Computed values

compound, space group, case, theory, remark, result
cubic pyrochlore calcium pyrotantalate, -, -, r2SCAN + spin-orbit coupling, -, valence split off energy 0.023 eV; valence spin splitting 0.00 meV; valence spin splitting coefficient α 0.00 eV Å; conduction spin splitting 0.00 meV; conduction spin splitting coefficient α 0.00 eV Å
SrBiO5N, Cm, -, r²SCAN, -, bulk modulus 48 GPa
intermetallic Hf2Nb5, R-3m, -, BEEF-vdW, -, computed band gap 0.00 eV
Ru2LaGeSi, I4mm, -, GGA-PBEsol, -, volume 17.8 Å³ per atom
intermetallic Mg6AgAu, P-6m2, -, r²SCAN, -, states at the Fermi level 0.29 per eV per atom
Na3AlH6, P21/c, "(10-1) surface, ending in H over H, H and Na3Al", r²SCAN, -, tensile surface stress averaged over directions 0.6 N/m
Ga5PSb4, I-4, "Sn substituting for Ga (next to 4 Sb), 1 in 20", r²SCAN, -, computed widest gap near the Fermi level 0.547 eV; computed gap between filled and empty levels 0.000 eV
AlSr2SbO5, P4/nmm, -, r²SCAN, -, density 4.62 g/cm³; energy above competing phases 126 meV/atom; cohesive energy 5.32 eV/atom
iridium germanide (IrGe4), P3_121, "Zn at the Ge position (Zn_Ge) (site 2 of 3), sublattice concentration 1/24", optB88-vdW, doubtful: it includes the strain energy of another functional's geometry, substitution energy 0.42 eV
ZnHg2SeTe2, Imm2, uniaxially strained by -3.6% along [100], SOGGA11, -, lowest optical phonon at the zone centre (negative if imaginary) -31.48 cm⁻¹
calcium selenogallate, Fddd, "Se-on-Ga antisite defect (Se_Ga), Wyckoff position 32h (0.08, 0.3, 0.25), at the chemical potential limit most favourable to the defect", r2SCAN with HSE06 band edges, -, formation energy with Fermi level at valence band top (charge +3) 0.23 eV; formation energy with Fermi level at valence band top (charge +2) 0.51 eV; formation energy with Fermi level at valence band top (charge +1) 0.62 eV; formation energy with Fermi level at valence band top (charge -1) 2.83 eV; formation energy with Fermi level at valence band top (charge -2) 5.26 eV; formation energy with Fermi level at valence band top (charge -3) 7.53 eV
SnAl2Pt2RhY3, Amm2, -, r²SCAN, -, "electrons per atom (filled shells, Y 4d) 2.1; band centre from the Fermi level (filled shells, Y 4d) -2.68 eV; electrons per atom (filled shells, Rh 4d) 8.5; band centre from the Fermi level (filled shells, Rh 4d) -2.66 eV; electrons per atom (filled shells, Pt 5d) 9.0; band centre from the Fermi level (filled shells, Pt 5d) -3.61 eV"
NiRh5Se8, F-43m, -, r²SCAN, -, "electrons per atom (filled shells, Ni 3d) 8.8; band centre from the Fermi level (filled shells, Ni 3d) -1.64 eV; electrons per atom (filled shells, Rh 4d) 8.0; band centre from the Fermi level (filled shells, Rh 4d) -2.73 eV; electrons per atom (filled shells, Se 4p) 4.3; band centre from the Fermi level (filled shells, Se 4p) -4.11 eV"
cubic germanium telluride (111)/orthorhombic calcium sulfate (100) interface, -, -, r2SCAN+rVV10 with HSE06 band edges, -, valence offset (film less substrate) 4.55 eV; conduction offset (film less substrate) -3.38 eV
Rb2GdScS4, P-3m1, -, r2SCAN+rVV10, -, volume 25.7 Å³ per atom
intermetallic ZrIrGa5, P4/mmm, -, GGA-PBEsol, -, lowest optical phonon at the zone centre (negative if imaginary) 86.00 cm⁻¹; resistivity from phonons at 300 K (in the basal plane) 22.66 μΩ cm; resistivity from phonons at 300 K (along c) 52.35 μΩ cm; electron-phonon coupling constant λ 0.786; electrons' mean free path at 300 K 4.672 nm
columbite cobalt niobate, -, -, GGA-PBEsol, -, energy of formation -2.26 eV per atom
intermetallic SrNiPdSn, P-6m2, -, r²SCAN, -, density of states within about 0.2 eV of the Fermi level 0.571 states/eV per atom
yttrium silicide (YSi3), Cmcm, -, HISS, -, volume 18.7 Å³ per atom
PbIn2I6, R3, -, r2SCAN+rVV10, -, "electrons per atom (filled shells, I 5p) 5.2; band centre from the valence band top (filled shells, I 5p) -2.00 eV"
alpha-aluminium oxide, R-3c, Al vacancy (V_Al), HSE, -, transition level above valence band (-2/-3) 2.41 eV; transition level below conduction band (-2/-3) 5.69 eV
TcTl2BrCl6, P1, -, r2SCAN+rVV10 shifted to the HSE06 gap, -, refractive index at 589 nm (at 7° from b) 1.96; refractive index at 589 nm (at 34° from a) 2.49; refractive index at 589 nm (nearly perpendicular to the ab plane) 2.81
Zn2Rb2AsSb, P-6m2, -, GGA-PBEsol, -, elastic constant C44 12.77 GPa; Poisson's ratio (Hill average) 0.240; longitudinal speed of sound in a polycrystal 3.490 km/s; transverse speed of sound in a polycrystal 2.042 km/s; elastic Debye temperature 215.8 K
Ag3Pd3Sn2, R3m, -, r²SCAN, -, density of states within about 0.2 eV of the Fermi level 0.311 states/eV per atom
intermetallic Ir2FeGa, Cmcm, "double counting: fixed, kelvin: 600", r2SCAN+DMFT at 600 K with a fixed double counting, -, "magnetic ions' share of the states at the poorer edge of the gap by DMFT, taken as 0 if there is no gap or a wide band sets it 0.00 %"
yttrium iridium fluoride (YIrF6), R-3, F vacancy (V_F), r2SCAN with HSE06 band edges, -, zero phonon line (hole capture at charge -1) 2.28 eV
K2NH5, Cm, -, r2SCAN+rVV10, -, energy above hull 28 meV/atom; cohesive energy 2.60 eV/atom; density 1.35 g/cm³
PdSe2F, C2221, +3% uniaxial strain along [100], r²SCAN, -, lowest optical phonon at the zone centre (negative if imaginary) 62.35 cm⁻¹
intermetallic ScMgIr4Ga2, P4/mmm, -, r²SCAN, -, shear modulus 106 GPa; Young's modulus 273 GPa; Poisson ratio 0.28; density 14 g/cm³; hydrostatic bulk modulus 211 GPa; universal anisotropy index 0.05
Ni14AlSb, P4/mmm, -, r²SCAN, -, energy of formation -0.09 eV per atom
Sc4O4TeS2, Amm2, -, r²SCAN, -, density 4.29 g/cm³; energy above competing phases 197 meV/atom; cohesive energy 6.08 eV/atom
SrSi6N8, Imm2, electrons, r2SCAN + spin-orbit coupling, -, Seebeck coefficient at 900 K (doping 1e+18 per cm³) -688 μV/K; Seebeck coefficient at 900 K (doping 1e+19 per cm³) -489 μV/K; Seebeck coefficient at 900 K (doping 1e+20 per cm³) -292 μV/K; Seebeck coefficient at 900 K (doping 1e+21 per cm³) -108 μV/K